Calculated properties

a TiGeSi(001) slab (space group C2/c) (outermost layer TiGeSi, subsurface TiGeSi) was studied in r²SCAN, where its surface relaxation Δz of the outer Ti atoms (relative to the slab center, outward positive) equals -0.09 Å, its surface relaxation Δz of the outer Ge atoms (relative to the slab center, outward positive) equals 0.21 Å and its surface relaxation Δz of the outer Si atoms (relative to the slab center, outward positive) equals -0.13 Å.
The (100) surface of AsO2 (space group Pnma) (ending in O (out of 3 O) over As, 2 O (out of 3 O) and As) was studied in r2SCAN+rVV10, where its surface relaxation Δz of the outer O atoms (relative to the slab center, outward positive) equals -0.14 Å.